formula & space group & functional & remark & result \\
\hline
chromite (FeCr$_2$O$_4$) & - & revTPSS & - & cell volume V (56 atoms) 581.3 Å³ \\
intermetallic SrYPb$_6$ & Fm$\bar{3}$m, #225 & DFT-PBEsol & - & cell volume V (32 atoms) 922.7 Å³ \\
LiAgGa$_2$S$_4$ (lithium silver gallium sulfide) & I$\bar{4}$2m, #121 & WC & - & cell volume V 327.9 Å³; number of formula units Z 2; volume per atom 20.50 Å³ \\
Cu & Fm-3m & PBE+D3(BJ) & - & cell volume V (4 atoms) 45.29 Å³; volume per atom 11.32 Å³ \\
Co$_4$V$_2$SiGe$_3$ & Amm2, #38 & DFT-PBEsol & doubtful & cell volume V (20 atoms) 260.3 Å³ \\
ZnAlF$_5$ (zinc aluminum fluoride) & C2/c, #15 & DFT-r2SCAN & - & cell volume V 315.3 Å³; number of formula units Z 4 \\
intermetallic BaCa$_2$Zn$_2$In$_2$ & R$\bar{3}$m, #166 & DFT-PBEsol & - & cell volume V (hexagonal axes) 602.4 Å³; number of atoms in the cell 21 \\
YAgS$_2$ (yttrium silver sulfide) & I4$_1$md, #109 & r²SCAN+rVV10 & - & cell volume V (Z = 4) 345.9 Å³ \\
HfZrS$_4$ (hafnium zirconium sulfide) & Cmmm, #65 & DFT-r2SCAN & - & cell volume V 274.4 Å³; number of atoms in the cell 12; volume per atom 22.87 Å³ \\
AgLuZn & P-62m & DFT-PBEsol & - & cell volume V 170.6 Å³; number of atoms in the cell 9 \\
Cu16Cd7SnSi8Se24S8 & Cm & r²SCANh & - & cell volume V (128 atoms) 2769 Å³ \\
intermetallic W$_6$PdIr & Pm$\bar{3}$, #200 & optB88-vdW & - & cell volume V (Z = 1) 127.1 Å³ \\
CdSiTeO$_6$ & P312, #149 & LAK & - & cell volume V (Z = 1) 104.5 Å³ \\
Pb2MgWO6 & Pnma & r²SCAN+rVV10 & - & cell volume V (Z = 4) 513.6 Å³ \\
intermetallic CuAu$_3$Li$_{16}$ & I4/m, #87 & DFT-r2SCAN & - & cell volume V (40 atoms) 638.9 Å³ \\
Tl$_3$TaSe$_4$ (thallium tantalum selenide) & I$\bar{4}$3m, #217 & r²SCAN+rVV10 & - & cell volume V (16 atoms) 488.0 Å³ \\
WMoS$_2$Se$_2$ & Cm, #8 & MACE-MPA-0+D3(BJ) (machine-learned potential) & - & cell volume V 225.5 Å³; number of atoms in the cell 12 \\
ZnSn2Sb2 & P222 & r²SCAN+rVV10 & - & cell volume V (Z = 16) 2545 Å³; volume per atom 31.81 Å³ \\
Cd$_4$MgSe$_4$Te & Imm2, #44 & mBEEF & - & cell volume V 599.4 Å³; number of formula units Z 2; volume per atom 29.97 Å³ \\
CaMgAgAuGa & C222$_1$, #20 & DFT-HSE06 & - & cell volume V (20 atoms) 437.0 Å³ \\
Pb$_4$S$_3$Te & C2/m, #12 & DFT-PBEsol & - & cell volume V (16 atoms) 439.2 Å³ \\
ReRuOsB$_6$ (rhenium ruthenium osmium boride) & Pmn2$_1$, #31 & DFT-r2SCAN & - & cell volume V (18 atoms) 163.4 Å³ \\
CoNiB2 & P4/mmm & DFT-PBE & - & cell volume V 31.36 Å³; number of atoms in the cell 4 \\
zircon-type ScPO$_4$ & - & MACE-MPA-0 (machine-learned potential) & - & cell volume V (24 atoms) 262.2 Å³; volume per atom 10.93 Å³ \\